At the r²SCAN level, Ba5 P4 (Cmce) shows a conventional cell volume of 1184 Å³ and a number of formula units Z of 4.
At the r²SCAN level, Al2 Ca1 Y5 (I4/mmm) shows a unit cell volume (Z = 2) of 446.9 Å³.